At the PET-OMat-S (machine-learned potential) level, LiTe2Yb in R-3m shows a unit cell volume (hexagonal axes) of 338.0 Å³, a number of formula units Z of 3 and a volume per atom of 28.17 Å³. According to r2SCAN+rVV10, Br3Sc in P63/mmc has a unit cell volume (Z = 2) of 278.3 Å³ and a volume per atom of 34.79 Å³.